Calculated properties

Within r2SCAN+D3(BJ), a sheet of W2Mo3Se10 (Cm) (1 layer) is found to have a cleavage energy of 0.45 J/m².

A sheet of Ga4SeS3 (C2/m) (1 layer) was studied in HSE06+D3, where its cleavage energy equals 0.20 J/m².

A two-dimensional structure of ZnSbI (#63) (2-layer) was studied in r2SCAN+D3(BJ), where its cleavage energy equals 0.21 J/m².

Within r2SCAN+D3(BJ), a sheet of stibnite Sb2S3 (Pnma) (1 layer) is found to have a cleavage energy of 0.47 J/m².

Within SevenNet-0+D3(BJ) (machine-learned potential), a two-dimensional structure of Hf2SnSSe5 (#8) (2-layer) is found to have a cleavage energy of 0.38 J/m².

Within rVV10, a two-dimensional structure of 2H-VSe2 (layer number N = 1) is found to have a cleavage energy of 0.43 J/m².

Within rVV10, a two-dimensional structure of RaGa2Br6 (#146) (4-layer) is found to have a cleavage energy of 0.22 J/m².

A two-dimensional structure of In3Ga3S2Te4 (#8) (layer number N = 1) was studied in r2SCAN+D3(BJ), where its cleavage energy equals 0.24 J/m².

Within rVV10, a two-dimensional structure of Zr3S5Te (#157) (2-layer) is found to have a cleavage energy of 0.36 J/m².

Within PET-MAD-S 1.6+D3(BJ) (machine-learned potential), a sheet of BaV2F12 (P1) (2 layers) is found to have a cleavage energy of 0.16 J/m².

Within LDA, a two-dimensional structure of CdI2-type SiS2 (3-layer) is found to have a cleavage energy of 0.15 J/m².

A two-dimensional structure of Ta2ReS5Se (#8) (layer number N = 1) was studied in rVV10, where its cleavage energy equals 0.47 J/m².

Within rVV10, a sheet of Nb3Se2 (I4/mmm) (2 layers) is found to have a cleavage energy of 0.50 J/m².

A two-dimensional structure of RhClI2 (#12) (layer number N = 1) was studied in PET-MAD-S 1.6+D3(BJ) (machine-learned potential), where its cleavage energy equals 0.27 J/m².

Within BEEF-vdW, a two-dimensional structure of Nb2WS4Se2 (#8) (2-layer) is found to have a cleavage energy of 0.26 J/m².

Within r2SCAN+D3(BJ), a two-dimensional structure of La2SeSTe4 (#38) (layer number N = 1) (remark: doubtful) is found to have a cleavage energy of 0.50 J/m².